| Formula | Space group | Functional | Result |
|---|---|---|---|
| Ca2Pt4Ge3 | Cmce | r²SCAN | conventional cell volume (Z = 4) 644.8 Å³ |
| Ru2Pt3Ag3 | Pmm2 | PBEsol | conventional cell volume (Z = 1) 121.7 Å³ |
| Hg2Tl4SeO | P2/m | MS0 | conventional cell volume (8 atoms) 225.4 Å³ |
| In3AsSe6 | P-1 | r²SCAN | conventional cell volume (20 atoms) 566.0 Å³ |